Computed values

* TlRhNbLi (space group F-43m): DFT-PBEsol (remark: doubtful) mean electronic dielectric constant ε∞ 27.36, n∞ (orientational average) 5.230
* YTm3Li4S8 (space group R-3m): DFT (r2SCAN) shortest Tm–S bond length 2.69 Å, shortest Li–S bond length 2.70 Å, shortest Y–S bond length 2.72 Å
* K2H2Se (space group C2/c): DFT (r2SCAN) volume per atom 23 Å3/atom
* Ba5SeS4 (space group Immm): r²SCAN+rVV10 ⟨q_Bader⟩(Ba) 1.46 e, ⟨q_Bader⟩(Se) -1.43 e, ⟨q_Bader⟩(S) -1.47 e
* MnPt15Cu4 (space group P4/mmm): DFT (r2SCAN) N(EF) with SOC 0.80 per eV per atom, atomization energy per atom with SOC 5.00 eV/atom
* M-TaDyO4: hybrid DFT (HSE06) (remark: 4f levels left out) calculated minimum direct band gap 5.91 eV, bandgap calculated with spin–orbit coupling (SOC) 5.71 eV
* PuCsGeSe3 (space group P2_1/m): hybrid DFT (HSE06) calculated minimum direct band gap 1.28 eV
* MnSO4Cl (space group C2/c): r²SCAN+U n-type DOS effective mass 11 m_e, effective density of states in the conduction band at 300 K 9.3e+20 cm^-3, gap to the next-higher conduction band in the same spin channel 0.24 eV, effective mass of a hole (m*h) 5.2 m_e, hole density-of-states effective mass 6.2 m_e, effective density of states for holes at T = 300 K 3.9e+20 cm^-3
* YSc(BO3)2 (space group R-3): DFT (r2SCAN) (remark: without LO-TO splitting) top zone-centre optical mode 1241 1/cm
* PtSn2 deposited on diamond(111): DFT (r2SCAN) interface energy 3.85 J/m^2
* InGaAs (In content 68.75%)–InAlAs (In content 68.75%) heterointerface, coherently strained to (001)-oriented InP: HSE06 with spin–orbit coupling CBM of In0.6875Al0.3125As relative to In0.6875Ga0.3125As 0.374 eV, VBM of In0.6875Ga0.3125As relative to In0.6875Al0.3125As 0.152 eV, calculated Eg(In0.6875Ga0.3125As) 0.477 eV, calculated Eg(In0.6875Al0.3125As) 1.003 eV
* CaAl2Si2-type BaCd2As2 (space group P-3m1), Li on Cd's site: r²SCAN+rVV10 with HSE06 band edges trap level Et − Ev (0/-1) 0.01 eV, trap depth Ec − Et (0/-1) 0.97 eV
* CrAg2O2 (space group P-3m1), (10-10) slab, film 5.0 angstroms in thickness: PBEsol+U workfunction 4.9 eV
* ordered La3SbTe0.5Se1.5 (space group C2/m): r²SCAN+rVV10 La 5d partial density of states at the Fermi level per eV per La atom 0.63, La 4f partial density of states at the Fermi level per eV per La atom 0.14, Sb 5s partial density of states at the Fermi level per eV per Sb atom 0.002, Sb 5p partial density of states at the Fermi level per eV per Sb atom 0.10, Te 5s partial density of states at the Fermi level per eV per Te atom 0.002, Te 5p partial density of states at the Fermi level per eV per Te atom 0.058
* R-3m MgCN2(01-12) on P63/mmc WSe2(0001): r²SCAN+rVV10 with HSE06 band edges VBM of MgCN2 relative to WSe2 -1.05 eV, CBM of MgCN2 relative to WSe2 2.56 eV
* MgBa4Sb3O12 (space group Im-3m): DFT (r2SCAN) electronic DOS at the Fermi energy 0.075 per eV per atom